crystal & space group & theory & result \\
\hline
Sn2TeI2 & No. 164 & r²SCAN & volume of the conventional unit cell (Z = 1) 194.9 Å³; volume per atom 38.98 Å³ \\
tetramanganese nitride (Mn4N) & No. 215 & PET-OMat-S (machine-learned potential) & volume of the conventional unit cell 55.79 Å³; number of formula units Z 1 \\
YPd4Ag & No. 216 & GAM & volume of the conventional unit cell 450.9 Å³; number of formula units Z 4 \\
NbReSi & P-62m & PBE & volume of the conventional unit cell 135.2 Å³; number of formula units Z 3 \\
Sn2O3 & R-3 & optB86b-vdW & volume of the conventional unit cell (hexagonal axes, 30 atoms) 513.9 Å³ \\
Ni4SiGe3 & No. 6 & PBE & volume of the conventional unit cell 107.9 Å³; number of atoms in the cell 8 \\
CaMn2C2 & No. 139 & r²SCAN & volume of the conventional unit cell (Z = 2) 124.4 Å³ \\
Ba3Ta2O8 & No. 166 & r²SCAN & volume of the conventional unit cell (hexagonal axes, Z = 3) 681.7 Å³ \\
Cs2ZnGe3Se8 & No. 19 & PBE & volume of the conventional unit cell (Z = 4) 1912 Å³ \\
ScAlN2 & No. 166 & PBEsol & volume of the conventional unit cell (hexagonal axes) 116.9 Å³; number of formula units Z 3; volume per atom 9.739 Å³ \\
In2B2O4SeS & No. 8 & r²SCAN & volume of the conventional unit cell (Z = 2) 352.0 Å³; volume per atom 17.60 Å³ \\
Sr4CuAg3Zn2 & No. 8 & BEEF-vdW & volume of the conventional unit cell (20 atoms) 561.9 Å³ \\
Ni3AuO & Pm-3m & WC & volume of the conventional unit cell (Z = 1) 55.73 Å³ \\
Hf3ZrS8 & No. 164 & rVV10 & volume of the conventional unit cell 273.6 Å³; number of formula units Z 1; volume per atom 22.80 Å³ \\
AgYTe2 & No. 166 & HSE06 & volume of the conventional unit cell (hexagonal axes) 351.4 Å³; number of formula units Z 3 \\
GeSiN2O & No. 8 & PBEsol & volume of the conventional unit cell 256.5 Å³; number of formula units Z 4 \\